DFT results

| compound | symmetry | theory | result |
|---|---|---|---|
| monoclinic Tl2Pb2OsO6 (thallium lead osmium oxide) | C2/m | r2SCAN meta-GGA | Tl-site Vzz 13.7 ×10²¹ V/m²; (Vxx − Vyy)/Vzz at the Tl site 0.54; Pb-site Vzz 28.8 ×10²¹ V/m² |
| Fr3WF7 | P4/mbm | r2SCAN+U | W-site Vzz -29.8 ×10²¹ V/m²; (Vxx − Vyy)/Vzz at the W site 0.05 |
| Rb2Li3GaO4 | Ibam | r2SCAN meta-GGA | Rb-site Vzz -1.87 ×10²¹ V/m²; (Vxx − Vyy)/Vzz at the Rb site 0.48; abs(CQ) for Rb 6.04 MHz; maximum rubidium nuclear quadrupole resonance (NQR) frequency 3.14 MHz; Ga-site Vzz 5.99 ×10²¹ V/m²; (Vxx − Vyy)/Vzz at the Ga site 0.01 |
| orthorhombic Ba2Ir5B4 (barium iridium boride) | Fmmm | r2SCAN meta-GGA | Ba-site Vzz -19.1 ×10²¹ V/m²; (Vxx − Vyy)/Vzz at the Ba site 0.83; abs(CQ) for Ba 109 MHz; maximum barium nuclear quadrupole resonance (NQR) frequency 60.4 MHz; B-site Vzz 0.66 ×10²¹ V/m²; (Vxx − Vyy)/Vzz at the B site 0.59 |
| brownmillerite Ca2FeGaO5 | - | r2SCAN+U | Ga-site Vzz -7.29 ×10²¹ V/m²; (Vxx − Vyy)/Vzz at the Ga site 0.34; abs(CQ) for Ga 30.2 MHz; maximum gallium nuclear quadrupole resonance (NQR) frequency 15.4 MHz |
| CsK4Cu3F12 | Im-3 | r2SCAN meta-GGA | Cs-site Vzz 0.00 ×10²¹ V/m²; K-site Vzz 2.59 ×10²¹ V/m²; (Vxx − Vyy)/Vzz at the K site 0.00; abs(CQ) for K 3.77 MHz; maximum potassium nuclear quadrupole resonance (NQR) frequency 1.89 MHz; Cu-site Vzz -13.6 ×10²¹ V/m² |
| monoclinic YTa3N6 (yttrium tantalum nitride) | P2_1/m | r2SCAN meta-GGA | Y-site Vzz 2.27 ×10²¹ V/m²; (Vxx − Vyy)/Vzz at the Y site 0.79 |
| cubic Ca-Ag-Al compound Ca3Ag4Al4 | I-43m | r2SCAN meta-GGA | Ca-site Vzz -2.58 ×10²¹ V/m²; (Vxx − Vyy)/Vzz at the Ca site 0.00; abs(CQ) for Ca 2.55 MHz; maximum calcium nuclear quadrupole resonance (NQR) frequency 0.546 MHz; Ag-site Vzz -8.12 ×10²¹ V/m²; (Vxx − Vyy)/Vzz at the Ag site 0.00 |